Simulation summary

Calculations on Cu2La2I (#187) with DFT (PBE) yield a unit cell volume of 139.6 Å³ and a number of atoms in the cell of 5.

Calculations on Cd4MgAgLa (#123) with HSE12s yield a cell volume V (Z = 1) of 180.3 Å³.

With r2SCAN+rVV10, we obtain for UHgCuI6 (#5) a unit cell volume of 674.8 Å³ and a number of formula units Z of 2.

Calculations on AlLi2F5 (#123) with WC yield a volume of the conventional unit cell of 100.1 Å³, a number of formula units Z of 1 and a volume per atom of 12.51 Å³.